Computed values

At the r²SCAN level, Li<sub>2</sub>NbVOs<sub>2</sub>Ge<sub>2</sub> (space group P-4m2) shows a cell volume (8 atoms) of 109.6 Å³.
At the PET-OMAD-S (machine-learned potential) level, Zr<sub>3</sub>Bi<sub>2</sub>P (space group Cmcm) shows a cell volume of 526.0 Å³ and a number of formula units Z of 4.
According to r²SCAN, NbPS (space group Immm) has a cell volume (12 atoms) of 196.2 Å³ and a volume per atom of 16.35 Å³.
At the RPBE+D3 level, Mg<sub>2</sub>PCl (space group P3m1) shows a cell volume of 86.58 Å³ and a number of atoms in the cell of 4.